Calculated properties

V5Al4 (I4/mmm) by DFT (PBEsol) -> unit cell volume (Z = 2) 250.2 Å³, volume per atom 13.90 Å³
MgBi₂Te₄ (R3̄m) by r²SCAN+D3(BJ) -> unit cell volume (hexagonal axes, 21 atoms) 681.0 Å³
Ag2WO4 (Fd-3m) by DFT (PBEsol) -> unit cell volume 796.3 Å³, number of atoms in the cell 56
Ba₃FeNb₃₂O₅₆ (P1) by r2SCAN meta-GGA -> unit-cell volume 1152 Å³, number of atoms in the cell 92, volume per atom 12.52 Å³
Br (I-43m) by rev-vdW-DF2 -> volume of the unit cell 869.4 Å³, number of atoms in the cell 16
ScAuAl (P6̄2m) by HSE06 hybrid DFT -> volume of the conventional unit cell 165.5 Å³, number of formula units Z 3
ZrCrGe (Pnma) by DFT (PBE) -> unit cell volume (12 atoms) 200.8 Å³, volume per atom 16.73 Å³
K2NiF4-type Sr₂MnO₄ by DFT (PBEsol) -> conventional cell volume 177.0 Å³, number of formula units Z 2
CsRbNa₂SeS (Pmm2) by PET-MAD-S 1.6 (machine-learned potential) -> unit cell volume 183.4 Å³, number of formula units Z 1
K2NiF4-type Ca2SiO4 (I4/mmm) by PBEsol+U -> conventional cell volume (14 atoms) 148.3 Å³
LaRu₂C₂ (Fddd) by r2SCAN meta-GGA -> volume of the conventional unit cell (Z = 8) 564.4 Å³
HfTiZr₂O₈ (I4̄2m) by r2SCAN meta-GGA -> conventional cell volume (24 atoms) 264.3 Å³